Computed values

Crystal & Space group & Theory & Result \\
\hline
cesium scandium carbide CsSc₂₂C₁₇ & P1̄ & r2SCAN & cell volume (Z = 1) 626.0 Å³; volume per atom 15.65 Å³ \\
zirconium tantalum tungsten carbide ZrTa₂W₃C₆ & Cm & PBE & unit cell volume 267.0 Å³; number of atoms in the cell 24 \\
cubic SrSnO₃ & - & WC & cell volume V 67.20 Å³; number of formula units Z 1 \\
indium gallium arsenide InGa₂As₃ & C222₁ & PBE & cell volume (Z = 4) 617.1 Å³ \\
RbK₃Br₄F₄ & Amm2 & HSE06 & unit-cell volume 612.0 Å³; number of formula units Z 2 \\
intermetallic HgBi₂ & P3̄m1 & vdW-DF2 & cell volume (Z = 1) 114.1 Å³; volume per atom 38.04 Å³ \\
TaWGe₂Si₂ & C2 & PBEsol & unit-cell volume 176.7 Å³; number of atoms in the cell 12 \\
gold boride Au₄B & R3̄m & PBEsol & unit-cell volume (hexagonal axes, 30 atoms) 480.5 Å³; volume per atom 16.02 Å³ \\
intermetallic Cu₄Sn & I4/m & optPBE-vdW & volume of the unit cell (10 atoms) 143.0 Å³; volume per atom 14.30 Å³ \\
rock-salt SnSe & - & PBEsol & unit cell volume (8 atoms) 210.2 Å³ \\
Ca2La2NiO6(O2) & P21/c & HSEsol & cell volume V (26 atoms) 323.7 Å³; volume per atom 12.45 Å³ \\
Ga₄AlN₂As₃ & R3m & r2SCAN & unit cell volume (hexagonal axes) 531.5 Å³; number of atoms in the cell 30 \\